Simulation summary

## monoclinic AlIn (Pm)
PBEsol results
unit cell volume: 170.0 Å³
number of atoms in the cell: 8
volume per atom: 21.25 Å³

## hexagonal STi (P-6m2)
MS-PBEl results
unit cell volume (Z = 1): 29.87 Å³
volume per atom: 14.93 Å³

## Ti2PN (P4/mmm)
PET-OMat-S (machine-learned potential) results
unit cell volume: 50.91 Å³
number of formula units Z: 1

## BaAu2AgZn2 (C2/m)
PBEsol results
volume of the unit cell (Z = 2): 255.6 Å³